As1 B1 Ba1 S4 [C2/m, monoclinic]; r²SCAN; lowest optical phonon at the zone centre (negative if imaginary): 32.30 cm⁻¹; mean electronic relative permittivity: 4.872; long-wavelength refractive index (mean over directions): 2.207
ZrCo3B [Pm-3m]; MACE-MPA-0 (machine-learned potential); lowest optical phonon at the zone centre (negative if imaginary): 116.4 cm⁻¹